First-principles data

formula	space group	theory	theoretical fundamental gap including spin–orbit effects [eV]
Ir3 Mn1 P4 Y2	P-4m2, tetragonal	r2SCAN	0.00
Ge3 Se2 Te1 Y6	C2/m, monoclinic	r2SCAN+rVV10	0.00
Ga1 Pt2 Si1	P2_1/m, monoclinic	r2SCAN	0.00
Bi2 In9 Zn1	P4/mmm, tetragonal	r2SCAN	0.00